Calculations on Bi_As (next to 4 Y and 2 Zr) in Y3ZrAs4 (space group Cmmm, orthorhombic) (1 of 16 replaced) with r2SCAN+SOC (remark: doubtful: it includes the strain energy of another functional's geometry) yield a substitution energy of 1.94 eV.
With r2SCAN+D3(BJ), we obtain for Zr_Cd in hexagonal CdS (1 of 18 replaced) (remark: doubtful) a substitution energy of 0.10 eV.
Calculations on Nb_Sn in Ba3MnSn2O9 (space group P-3m1, trigonal) (1 of 4 replaced) with WC (remark: doubtful: it includes the strain energy of another functional's geometry) yield a substitution energy of -5.23 eV.
Calculations on Mo_Zr (13-fold site) in Co2Zr3Si4 (space group C2/m, monoclinic) (1 of 9 replaced) with optB88-vdW (remark: doubtful: it includes the strain energy of another functional's geometry) yield a substitution energy of 1.66 eV.
With rVV10, we obtain for Se_Te in V2Te (space group P4/nmm, tetragonal) (1 of 8 replaced) a substitution energy of -0.84 eV.
Calculations on copper substituting for boron in w-boron nitride (1 in 24) with MACE-MPA-0 (machine-learned potential) yield a substitution energy of 6.68 eV.
Calculations on As_Te (site 4 of 4) in Pb7SSe2Te4 (space group P1, triclinic) (1 of 8 replaced) with DFT (PBEsol) yield a substitution energy of 1.14 eV.
With r2SCAN+D3(BJ), we obtain for Bi_Pt in PtAg3 (space group Pm-3m, cubic) (1 of 8 replaced) a substitution energy of 0.36 eV.
With r2SCAN meta-GGA, we obtain for Ca substituting for La in La2NiAl4Ge2 (space group I4/mmm) (1 in 8) a substitution energy of 0.43 eV.
With WC, we obtain for Cl substituting for B in AlB2-type VB2 (space group P6/mmm) (1 in 16) (remark: doubtful: it includes the strain energy of another functional's geometry) a substitution energy of 8.48 eV.
With rVV10, we obtain for Te_S (next to 3 Hf) in HfTaS2Se2 (space group P3m1, trigonal) (1 of 8 replaced) a substitution energy of 1.72 eV.
With r2SCAN meta-GGA, we obtain for In_Ge (5-fold site) in ThIr2Ge2 (space group Cmme, orthorhombic) (1 of 12 replaced) a substitution energy of 1.38 eV.
With HSE06 hybrid DFT, we obtain for Au_Ag (site 1 of 2) in Ag3PSe4 (space group I-42m, tetragonal) (1 of 12 replaced) (remark: doubtful: it includes the strain energy of another functional's geometry) a substitution energy of 0.67 eV.
With r2SCAN+rVV10, we obtain for Sb_Se (site 1 of 3) in ordered GeS0.25Se0.75 (space group P21, monoclinic) (1 of 12 replaced) a substitution energy of 1.65 eV.
Calculations on Au_Cu in PtCuZn3 (space group C2/c, monoclinic) (1 of 6 replaced) with r2SCAN meta-GGA yield a substitution energy of -0.06 eV.
With mBEEF, we obtain for P_O (3-fold site) in orthorhombic CuGeO3 (space group Pmma, orthorhombic) (1 of 24 replaced) (remark: not the ground state; doubtful: it includes the strain energy of another functional's geometry) a substitution energy of 4.56 eV.
Calculations on Zn_Li (site 3 of 3) in Li3TaO4 (space group P2/c, monoclinic) (1 of 12 replaced) with r2SCAN meta-GGA yield a substitution energy of 4.33 eV.
With HSE06 hybrid DFT, we obtain for Be_Si (site 3 of 3) in BaSi2 (space group Pnma, orthorhombic) (1 of 16 replaced) (remark: doubtful: it includes the strain energy of another functional's geometry) a substitution energy of 2.15 eV.
With r2SCAN+rVV10, we obtain for Pb_Li in LiScTi2O6 (space group Pmc21, orthorhombic) (1 of 4 replaced) (remark: doubtful: it includes the strain energy of another functional's geometry) a substitution energy of 4.33 eV.
With SevenNet-l3i5 (machine-learned potential), we obtain for Sn substituting for Al in GdAlO3 perovskite (space group Pnma) (1 in 8) a substitution energy of 6.05 eV.
With r2SCAN+SOC, we obtain for As substituting for Ta in D022 TaPd3 (space group I4/mmm) (1 in 9) (remark: doubtful: it includes the strain energy of another functional's geometry) a substitution energy of 1.17 eV.
Calculations on Au_Ge (6-fold site) in Al6Ge5 (space group R-3c, rhombohedral) (1 of 20 replaced) with DFT (PBEsol) (remark: doubtful) yield a substitution energy of -0.26 eV.
Calculations on Mn_Zn in LiNbO3-type ZnGeO3 (1 of 8 replaced) with SOGGA (remark: doubtful: it includes the strain energy of another functional's geometry) yield a substitution energy of 0.47 eV.
Calculations on Nb_Ti in Tl3TiOF5 (space group P1, triclinic) (1 of 4 replaced) with r2SCAN+rVV10 (remark: doubtful: it includes the strain energy of another functional's geometry) yield a substitution energy of 2.28 eV.
With DFT (PBEsol), we obtain for Si substituting for Sb in NaMgSb (space group P4/nmm) (1 in 16) a substitution energy of 1.91 eV.
With HSE06 hybrid DFT, we obtain for Sc substituting for Ti in Ti2GaC MAX phase (space group P63/mmc) (1 in 16) (remark: doubtful: it includes the strain energy of another functional's geometry) a substitution energy of 0.69 eV.
With r2SCAN+SOC, we obtain for Zr_Ca in CaMgLa2 (space group P4/mmm, tetragonal) (1 of 8 replaced) a substitution energy of 1.02 eV.
With r2SCAN+rVV10, we obtain for Ce_Y in ThSi2-type YSi2 (1 of 10 replaced) a substitution energy of -0.28 eV.
With PET-OMat-S (machine-learned potential), we obtain for Ag substituting for Mg (site 2 of 2) in Mg3HgS4 (space group Pmn21) (1 in 12) a substitution energy of 3.23 eV.
Calculations on H substituting for O (next to 2 Cu) in Ba2CuO3 (space group Immm) (1 in 15) with MACE-MPA-0 (machine-learned potential) yield a substitution energy of 2.10 eV.
Calculations on Ru_In in chalcopyrite AgInS2 (1 of 8 replaced) with rev-vdW-DF2 (remark: doubtful: it includes the strain energy of another functional's geometry) yield a substitution energy of 2.39 eV.
Calculations on Ga_Cu in CuCr2Te4 (space group I41/amd, tetragonal) (1 of 4 replaced) with HSE06 hybrid DFT yield a substitution energy of -0.69 eV.